* rutile ZnF2 [P42/mnm]: r2SCAN cell volume (6 atoms) 69.50 Å³, volume per atom 11.58 Å³
* Ni6Al5Si [Cmmm]: PBEsol unit-cell volume (24 atoms) 277.3 Å³